According to r2SCANh, Li2CdSi2Te2Se4 (space group Fdd2, No. 43) has a unit cell volume of 2350 Å³, a number of formula units Z of 8 and a volume per atom of 26.71 Å³. According to DFT-r2SCAN, URu2Al10 (space group Cmcm, No. 63) has a unit-cell volume (Z = 4) of 837.2 Å³ and a volume per atom of 16.10 Å³. According to DFT-r2SCAN, Pa5NpN6 (space group C2/m, No. 12) has a cell volume of 361.7 Å³ and a number of formula units Z of 2. At the HSE06+D3 level, ScSn2SbS6 (space group P1) shows a unit cell volume of 890.0 Å³ and a number of formula units Z of 4. At the r2SCAN+D3(BJ) level, Hf4Ta4TeSe3 (space group I4mm) shows a volume of the unit cell of 495.7 Å³ and a number of atoms in the cell of 24. At the r2SCAN+U level, cerium scandate (CeScO3) (space group Pnma, No. 62) shows a cell volume (20 atoms) of 263.0 Å³. At the DFT (LDA) level, In7NP6 (space group Imm2, No. 44) shows a cell volume of 657.5 Å³ and a number of formula units Z of 2. At the HSEsol+SOC level, tetragonal LiYO2 shows a unit cell volume (Z = 4) of 199.0 Å³ and a volume per atom of 12.44 Å³. According to DFT-r2SCAN, La2RhP (space group Amm2, No. 38) has a unit cell volume of 195.9 Å³ and a number of atoms in the cell of 8. According to DFT (LDA), titanium(IV) telluride (TiTe2) (space group P63/mmc, No. 194) has a volume of the unit cell of 147.2 Å³ and a number of atoms in the cell of 6. According to optB86b-vdW, NiIr7 (space group I4/mmm, No. 139) has a unit-cell volume (16 atoms) of 224.1 Å³ and a volume per atom of 14.00 Å³. According to DFT-r2SCAN, CaIrGaSn (space group Cmc21, No. 36) has a unit cell volume (Z = 4) of 330.2 Å³. At the DFT-PBE level, BaSr2Ti2SnO9 (space group P3m1, No. 156) shows a unit cell volume (Z = 1) of 195.5 Å³. According to DFT-r2SCAN, SnNi2SeS2 (space group C2/m, No. 12) has a volume of the unit cell (24 atoms) of 428.8 Å³. According to DFT-r2SCAN, ScNi4As2 (space group P42/mnm) has a volume of the unit cell of 184.2 Å³, a number of formula units Z of 2 and a volume per atom of 13.16 Å³. At the DFT-r2SCAN level, ZnAlPSe (space group R3m, No. 160) shows a volume of the unit cell (hexagonal axes, Z = 3) of 257.9 Å³. At the DFT-PBEsol level, Mo6PtSi (space group Pm-3, No. 200) shows a unit cell volume of 118.8 Å³ and a number of atoms in the cell of 8. At the r2SCAN+rVV10 level, RbYMgTe3 (space group P21/m, No. 11) shows a conventional cell volume of 441.1 Å³ and a number of formula units Z of 2. According to DFT-r2SCAN, Zr3NbSe8 (space group R-3m) has a unit-cell volume (hexagonal axes) of 958.3 Å³ and a number of atoms in the cell of 36. At the LAK level, Ba2Mg3ZnP4 (space group P-3m1, No. 164) shows a volume of the unit cell of 495.2 Å³ and a number of formula units Z of 2. At the r2SCAN+rVV10 level, Ra3SnSe3S (space group Cmc21, No. 36) shows a cell volume V of 1091 Å³ and a number of formula units Z of 4. At the DFT-r2SCAN level, orthorhombic cadmium diphosphide shows a cell volume of 280.6 Å³, a number of atoms in the cell of 12 and a volume per atom of 23.39 Å³. According to DFT-PBE, wurtzite zinc monoxide has a volume of the unit cell (4 atoms) of 49.28 Å³ and a volume per atom of 12.32 Å³. According to DFT-HSE06, Cu2GeO3 (space group C2221, No. 20) has a volume of the unit cell (24 atoms) of 480.7 Å³.